HSE06 hybrid DFT predicts that Pb2PaO4I (space group P4/mmm) has a calculated min. direct gap of 3.05 eV.
r2SCAN+rVV10 predicts that LiMgCl3 (space group No. 162) has a calculated min. direct gap of 6.06 eV.
HSE06 hybrid DFT gives Li6NBr3 (space group No. 225) a calculated min. direct gap of 3.55 eV.
HSE06 hybrid DFT predicts that bismuth oxyfluoride (space group No. 62) has a calculated min. direct gap of 4.07 eV. In the lab, BiOF (P4/nmm) shows a band gap of 3.64 eV.